Simulation summary

When orthorhombic manganese monouranate (Imma, No. 74) is calculated with r2SCAN+U, the size of the spin moment per manganese atom with spin-orbit interaction included is 4.12 μ_B, the size of the spin moment per uranium atom with spin-orbit interaction included is 0.18 μ_B and the net μ_spin (SOC) is 4.99 μB per formula unit.

We ran r2SCAN+rVV10 and r2SCAN on orthorhombic Sn2SeS (Pmn2_1, No. 31) and found that its Raman shift of the strongest line is 148 1/cm, its percent of the area under the Raman spectrum due to the strongest band is 20, its Raman efficiency (strongest line) is 22000 ×10⁻⁹ per cm per sr, its Raman efficiency summed over all modes is 110000 ×10⁻⁹ per cm per sr and its mean ε_∞ is 13.76.

When Pd(001) on Mg-ended KMgF3(001) (cubic perovskite structure) is calculated with r2SCAN+rVV10 (remark: this method failed a lab check: a work of adhesion's change between two substrates), the W_sep is 0.63 J/m², the adhesion work (no more than twice the surface energy of the metal) is 0.63 J/m² and the Young's contact angle is 134 degrees.

When orthorhombic Mg2HfTiAg8 (Immm, No. 71) is calculated with LDA (remark: doubtful: it includes the strain energy of another functional's geometry), the formation energy per atom is -0.12 eV/atom.

When the (0001) surface of Sr6Ga5N (R-3c) (ending in 3 Ga over 3 Sr) is calculated with r2SCAN, the work function is 4.82 eV.

When monoclinic Ca5As4P4 (C2/m, No. 12) (at 300 K) is calculated with r2SCAN, the cubic anharmonic force as a percentage of the harmonic force at classical thermal displacements is 18, the percent of heat-carrying phonon scattering due to four-phonon processes is 14 and the percentage of lattice thermal conductivity from wave-like tunnelling is 7.

When rhombohedral CsNa2NpF6 (R3, No. 146) is calculated with r2SCAN, the valence-band separation E_v1 − E_v2 within the VBM spin channel is 0.12 eV.

When monoclinic YBiIrSe5 (P2_1/m, No. 11) is calculated with r2SCAN+rVV10, the ρ_calc is 7.39 g/cm^3, the formation energy with respect to competing phases is 56 meV/atom and the cohesive energy is 4.42 eV/atom.

When free holes in monoclinic CuP3O8 (C2/m, No. 12) is calculated with r2SCAN with spin–orbit coupling (remark: The holes are so heavy that they may hop rather than move in bands, which the calculation assumes), the S at carrier concentration 1e+18 cm⁻³ and T = 300 K is 806 μV/K, the S at carrier concentration 1e+19 cm⁻³ and T = 300 K is 607 μV/K, the S at carrier concentration 1e+20 cm⁻³ and T = 300 K is 408 μV/K and the S at carrier concentration 1e+21 cm⁻³ and T = 300 K is 206 μV/K.

When PtCo4Ni3 (P3m1) is calculated with PBEsol, the total magnetic moment per atom is 1.09 μ_B/atom.

When Zr3TiAs4 (P3m1) is calculated with PET-OMAD-S (machine-learned potential), the volume is 19.1 A^3/atom.

When Fe3Rh2Ir4 (C2/m) is calculated with r2SCAN, the total magnetic moment per atom is 0.00 μ_B/atom.

We ran LDA on Sc2PS (P4/mmm) and found that its bulk modulus B is 115 GPa.

We ran r2SCAN+rVV10 on rhombohedral LiInGaGeSb (R3m, No. 160) and found that its volume is 24.1 A^3/atom.

We ran HSE06 on Li2ZnSiS2Te2 (C2) and found that its volume is 23.4 A^3/atom.

We ran G₀W₀@r2SCAN, before the exciton on tetragonal Zn4BeS5 (I-4, No. 82) and found that its one-shot GW bandgap before subtracting the exciton binding energy is 4.23 eV.